DFT results

BaCrS3 (space group P63/mmc, hexagonal), ytterbium-for-barium substitution, doped with 16.7% ytterbium | HSE (remark: 4f moments left out) | net μ_spin per cell 13.24 μ_B | largest on-site spin moment 2.542 μ_B
Mg2SiO4 (space group Cmc21), Nb substituting for Si, 1 in 6 | DFT-LDA | net μ_spin per cell 0.999 μ_B | largest on-site spin moment 0.649 μ_B
clinopyroxene magnesium metagermanate (space group C2/c, monoclinic), gold-for-magnesium substitution (site 2 of 2), doped with 12.5% gold | OFR2 | net μ_spin per cell 1 μ_B | largest on-site spin moment 0.521 μ_B
Na2MnSnO4 (space group P2/m, monoclinic), neutral oxygen vacancy (next to 1 Mn, 3 Na and 2 Sn), supercell of 32 atoms | HSE | net μ_spin per cell 18 μ_B | largest on-site spin moment 4.524 μ_B
SnC2N2S2 (space group P-1, triclinic), arsenic-for-sulfur substitution (site 1 of 2), sublattice concentration 1/8 | r2SCAN+rVV10 | net μ_spin per cell 1 μ_B | largest on-site spin moment 0.185 μ_B
Cs4RbCuSb2 (space group R-3m), neutral Cu-on-Sb antisite, 32-atom cell | r²SCAN | net μ_spin per cell 2 μ_B | largest on-site spin moment 0.067 μ_B
YAlGeO5 (space group Pbam, orthorhombic), fluorine-for-oxygen substitution (next to 2 Ge), sublattice concentration 1/20 | GGA-PBEsol (remark: doubtful: the moment doesn't fit the electron count, so bands are partly filled on this k-mesh) | net μ_spin per cell 0.559 μ_B | largest on-site spin moment 0.070 μ_B
MgZn5S3Se3 (space group Cm, monoclinic), phosphorus-for-sulfur substitution (next to 2 Mg and 2 Zn), doped with 11.1% phosphorus | PBEsol+U | net μ_spin per cell 0.988 μ_B | largest on-site spin moment 0.227 μ_B
barium disilicide (space group P4332, cubic), cobalt-for-silicon substitution, sublattice concentration 1/32 | GGA-PBEsol (remark: doubtful: the moment doesn't fit the electron count, so bands are partly filled on this k-mesh) | net μ_spin per cell 0.505 μ_B | largest on-site spin moment 0.195 μ_B
HP3-silicon disulfide, indium-for-silicon substitution, sublattice concentration 1/16 | r2SCAN+D4 | net μ_spin per cell 0.998 μ_B | largest on-site spin moment 0.078 μ_B
In8P5As3 (space group P3m1), neutral In vacancy (site 3 of 8), 48-atom cell | GGA-PBEsol (remark: doubtful: the moment doesn't fit the electron count, so bands are partly filled on this k-mesh) | net μ_spin per cell 0.705 μ_B | largest on-site spin moment 0.170 μ_B
NaLaHf2O6 (space group Imm2, orthorhombic), neutral lanthanum antisite on the hafnium site, supercell of 30 atoms | GGA-PBEsol | net μ_spin per cell 0.999 μ_B | largest on-site spin moment 0.191 μ_B
cuprous chromite (space group C2/m, monoclinic), neutral copper antisite on the chromium site, supercell of 32 atoms | r²SCAN | net μ_spin per cell 1 μ_B | largest on-site spin moment 2.799 μ_B
MgPb3Sn2S6 (space group P3m1, trigonal), chlorine-for-sulfur substitution (site 6 of 6), sublattice concentration 1/18 | r²SCAN (remark: doubtful: the moment doesn't fit the electron count, so bands are partly filled on this k-mesh) | net μ_spin per cell 0.625 μ_B | largest on-site spin moment 0.029 μ_B
RbLiCrO4 (space group P31c, trigonal), fluorine-for-oxygen substitution (5-fold site), sublattice concentration 1/24 | RS-DDH | net μ_spin per cell 1 μ_B | largest on-site spin moment 1.016 μ_B
Cs2HfBrI5 (space group I4mm), neutral Hf interstitial, 36-atom cell | DD-r2SCANH | net μ_spin per cell 2 μ_B | largest on-site spin moment 0.518 μ_B
HfMoO4 (space group I41/amd, tetragonal), bismuth-for-molybdenum substitution, sublattice concentration 1/4 | WC | net μ_spin per cell 5 μ_B | largest on-site spin moment 1.440 μ_B
Na6Np2O7N (space group Cm, monoclinic), mid pair | MS-B86bl | net μ_spin per cell 6 μ_B | largest on-site spin moment 2.078 μ_B
InGaAl2N4 (space group P-42c, tetragonal), magnesium-for-indium substitution, sublattice concentration 1/4 | SOGGA (remark: doubtful: the moment doesn't fit the electron count, so bands are partly filled on this k-mesh) | net μ_spin per cell 0.710 μ_B | largest on-site spin moment 0.100 μ_B
stibnite antimony trisulfide, mercury-for-antimony substitution (3-fold site), sublattice concentration 1/16 | r2SCAN+D3(BJ) (remark: doubtful: the moment doesn't fit the electron count, so bands are partly filled on this k-mesh) | net μ_spin per cell 0.805 μ_B | largest on-site spin moment 0.104 μ_B
Ba2HfOS3 (space group Immm, orthorhombic), arsenic-for-sulfur substitution (next to 1 Hf), sublattice concentration 1/15 | GGA-PBEsol | net μ_spin per cell 1 μ_B | largest on-site spin moment 0.467 μ_B
sulfur trioxide (space group P21/c, monoclinic), iron-for-sulfur substitution, sublattice concentration 1/8 | r²SCAN | net μ_spin per cell 2 μ_B | largest on-site spin moment 1.160 μ_B
Co4NiCu (space group P-6, hexagonal), neutral copper vacancy, supercell of 36 atoms | mBEEF (remark: doubtful) | net μ_spin per cell 48.67 μ_B
HfZrPtS6 (space group P3m1, trigonal), neutral sulfur vacancy (site 3 of 6), supercell of 36 atoms | r2SCAN+D3(BJ) (remark: doubtful: the moment doesn't fit the electron count, so bands are partly filled on this k-mesh) | net μ_spin per cell 1.874 μ_B | largest on-site spin moment 0.237 μ_B
Na4NiTeO6 (space group P-1, triclinic), neutral nickel vacancy, supercell of 48 atoms | r2SCAN+rVV10 | net μ_spin per cell 6 μ_B | largest on-site spin moment 1.892 μ_B
rubidium hexatitanate (space group C2/m, monoclinic), neutral titanium vacancy (site 2 of 3), supercell of 42 atoms | SOGGA | net μ_spin per cell 4.001 μ_B | largest on-site spin moment 1.161 μ_B
Tl2MnSnTe4 (space group I-42m, tetragonal), neutral manganese vacancy, supercell of 32 atoms | N12 (remark: not the ground state) | net μ_spin per cell 13 μ_B | largest on-site spin moment 3.961 μ_B
Bi2Sb4S4Te5, tin-for-bismuth substitution (next to 2 S and 4 Te) in a sheet, sublattice concentration 1/4 | HSE (remark: doubtful) | net μ_spin per cell 1 μ_B